Calculated properties

r²SCAN predicts that antifluorite Li₂Te (space group Fm3̄m) has a min. optical phonon freq. at Γ (imag. as negative) of 251.6 1/cm.